Simulation summary

Formula & Symmetry & Method & Remark & Result \\
\hline
Ta$_{5}$W$_{2}$ & I4/mmm, tetragonal & r²SCAN & - & volumetric mass density 17.34 g/cm^3; mean nearest-neighbour distance 2.813 Å; lattice parameter a 3.242 Å; unit-cell parameter c 23.19 Å; mean first-shell distance at the Ta site 2.940 Å \\
ZnCr$_{5}$S$_{6}$ & P-31m, trigonal & r²SCAN & - & volumetric mass density 4.44 g/cm^3; energy relative to the most stable decomposition products 107 meV/atom; cohesive energy of the solid 3.86 eV atom⁻¹; density of states at the Fermi level 0.38 per eV per atom \\
Ba$_{3}$GeN & Pm-3m, cubic & r²SCAN & - & volumetric mass density 5.119 g/cm^3; mean nearest-neighbour distance 2.950 Å; lattice parameter a 5.449 Å; average of the 12 shortest interatomic distances from the Ge site 3.853 Å \\
amorphous 70.1SiO$_{2}$–22.7B$_{2}$O$_{3}$–7.1P$_{2}$O$_{5}$ (mol%) & - & r2SCAN+rVV10 & a learned potential made the glass & gravimetric density 2.129 g/cm^3; elastic modulus (E) 45.2 GPa; ⟨CN_cation⟩ 3.67; average bond distance 1.537 Å; formation energy per atom -2.74 eV atom⁻¹ \\